{"compound": "SrCu4Sn2", "space_group": "I4/mcm", "system": "(101) surface, 14.0 Å film", "method": "rev-vdW-DF2", "work function [eV]": 3.96}